First-principles data

* LaPb2KCl8 (space group Pmmm): r2SCAN+rVV10 hole effective mass along the b axis 1.4 m₀, mh* along a 1.5 m₀, mh* along c 1.9 m₀
* YbCa2SbO6 (space group Pc): r2SCAN meta-GGA hole effective mass perpendicular to the bc plane 10 m₀, hole effective mass along the b axis 13 m₀, mh* along c 16 m₀
* YAgLi2Br6 (space group C2): r2SCAN+rVV10 effective mass of holes at an angle of 13° to [101] 2.3 m₀, effective mass of holes at an angle of 13° to [10−1] 5.6 m₀, hole effective mass along the b axis 5.6 m₀
* Mg2Mn(PO4)2 (space group P21/c): r2SCAN+U hole effective mass along the b axis 36 m₀, mh at 13° to [001] 42 m₀